RbTcF₈ in P4/nmm, tetragonal; r²SCAN (remark: without LO-TO splitting); highest zone-center phonon frequency 646 cm⁻¹
Ba₄LaTiNb₃O₁₅ in P3m1, trigonal; r²SCAN; largest electrons' part of the Pockels coefficient 0.13 pm/V
NbMnCo₂ in Fm3̄m, cubic; r²SCAN; mean energy of a set of vacancies 2.11 eV
AgBr in Cmcm; HSE06; theoretical least direct gap 2.71 eV [measured: AgBr (phase not stated): smallest direct gap = 4.44 eV (4.2 K, exciton peak plus binding energy, optical absorption)]
Zr₁₃In₃ in Amm2, orthorhombic; r²SCAN; volume 22.8 Å³ per atom
ZnSe in R3m, rhombohedral, p-type transport; HSE06+SOC; highest power factor over relaxation time (300 K) 5.5 ×10¹⁰ W/(m K² s); highest power factor over relaxation time (600 K) 14 ×10¹⁰ W/(m K² s)
Na₄CrIr₃S₈ in R3̄m, rhombohedral; r²SCAN; net magnetic moment 0.00 μB per atom
Ag₂PdIrF₈ in P1̄, triclinic, (110) slab, F-terminated, with F, F and AgF beneath; r²SCAN; tensile surface stress averaged over directions 0.5 N/m
Mn2CoGa in F-43m; LAK; density of states within about 0.4 eV of the Fermi level 0.577 states/eV per atom; spin polarisation near the Fermi level -31.51 %; largest spin moment on one atom 3.637 μB
beta-Ba₂TiO₄, migration of the barium vacancy, ion charge: 2, path: the easiest that leads in all three directions; r²SCAN on a learned potential's paths; migration barrier in all three directions 1.64 eV
ScRh3 on GaAs(110); r²SCAN; interface energy -0.27 J/m²
CdZnS₂ in Pmc2₁, orthorhombic; r²SCAN; mean Bader basin volume (Cd) 20.1 Å³; mean Bader basin volume (Zn) 13.4 Å³; mean Bader basin volume (S) 27.9 Å³
CsMn2SbBr2 in P-1; r²SCAN; formation energy -1.02 eV per atom
NaCa₄(BO₃)₃ in Ama2, orthorhombic; r²SCAN; electron density of states mass 0.58 m_e; effective density of conduction states at 300 K 1.1e+19 per cm³; distance to the next conduction band 0.99 eV; hole mass 8.5 m_e; hole density of states mass 9.1 m_e; effective density of valence states at 300 K 6.9e+20 per cm³
BiAsO₄ in I4₁/a, tetragonal; r²SCAN0; theoretical smallest direct gap 5.641 eV
YBiOS₂ in P4/nmm, tetragonal, at a temperature of 600 K; r²SCAN+rVV10; lattice thermal conductivity within one 100 nm grain (a) 3.0 W/(m K); lattice thermal conductivity within one 100 nm grain (b) 3.0 W/(m K); lattice thermal conductivity within one 100 nm grain (c) 0.60 W/(m K)
Er₂Sn₂O₇ in Fd3̄m, cubic; r²SCAN; field gradient Vzz (Sn) 10.5 ×10²¹ V/m²; field gradient's asymmetry (Sn) 0.00
YAg(CO₃)₂ in C2/c, monoclinic, conduction-band electrons; HSE06+SOC; Seebeck coefficient at 600 K (doping 1e+18 per cm³) -559 μV/K; Seebeck coefficient at 600 K (doping 1e+19 per cm³) -362 μV/K; Seebeck coefficient at 600 K (doping 1e+20 per cm³) -176 μV/K; Seebeck coefficient at 600 K (doping 1e+21 per cm³) -52 μV/K
Co₂PtSe₄ in Fd3̄m, cubic; r²SCAN; shear modulus 30.8 GPa; Young's modulus 85.0 GPa; Poisson ratio 0.38; density 8.26 g/cm³; hydrostatic bulk modulus 119 GPa; universal anisotropy index 0.52
InGa₄P₃As₂ in R3m, rhombohedral, [112̄0] axis strained by +1.5%, remaining dimensions unchanged; GGA-PBEsol; lowest optical phonon at the zone centre (negative if imaginary) 42.62 cm⁻¹
Ba(PF₆)F in P1̄, triclinic, (011̄) slab, F-terminated, with F, F and P beneath; r²SCAN; outer atoms move out from slab middle (F) -0.25 Å
ScInSe₂ in P6₃/mmc, hexagonal, +2% biaxial strain parallel to (0001); evGW@r²SCAN; theoretical smallest direct gap 2.502 eV
P4̄m2 AlInAs₂(112) [zincblende (110)]/P2₁/c Pb₂O₃(101̄) stack; r²SCAN+rVV10; work of separation 1.74 J/m²; shortest distance across 1.76 Å; interface dipole 0.03 eV
Pu₃CSb in Pm3̄m, cubic; r²SCAN; permittivity at 633 nm (ε1) 7.0; permittivity at 633 nm (ε2) 17